Simulation summary

Ti2Co12P7 in P-6, no. 174 / r²SCAN+DMFT at 600 K with a fixed double counting, paramagnetic, with an assumed rate for phonons / resistivity at 600 K by DMFT: 225 μΩ cm / Seebeck coefficient at 600 K by DMFT: -1.4 μV/K